compound & symmetry & theory & result \\
\hline
Ti₂MgCN₂ & P3̄m1 & r2SCAN & r2SCAN full-QHA average linear CTE at 300 K 9.4 ppm/°C; r²SCAN percentage of the remaining modes' thermal expansion offset at 300 K by modes that stiffen with increasing volume 0.0 % \\
intermetallic Cr₂NiPt & I4/mmm & PBE & mean atomic volume 12.9 Å³/atom \\
Al₃Sc₂C₃N & P6₃/mmc & PBE & net spin moment 0.00 μB per atom \\
K3Ba3AsP2 & Cmcm & r2SCAN+rVV10 & formation energy per atom -0.95 eV atom⁻¹ \\